compound & space group & system & functional & remark & result \\
\hline
RbKTeO3 & P-3 & - & r²SCAN & - & depth of the self-trapped electron's level 1.54 eV; electron self-trapping energy 0.59 eV; depth of the level of an electron self-trapped on Te 1.54 eV \\
Hf$_{2}$Zr$_{2}$S$_{7}$Se & P3m1, No. 156 & uniaxial strain ∥ [0001]: +2% & r²SCAN & - & computed smallest direct gap 1.337 eV \\
Al4Si & I4/m & - & HSE & - & volume 15.7 Å³/atom \\
ZnO & - & lithium–sulfur complex (LiZn–SO) & r²SCAN & Li_Zn–S_O(+3) has rearranged away from the named sites; Li_Zn–S_O(+3) may not be converged & metastable transition level above valence band (+4/+3) -0.66 eV \\